r2SCAN gives Ga5P3Sb2 (#119) a cell volume of 468.4 Å³ and a number of formula units Z of 2.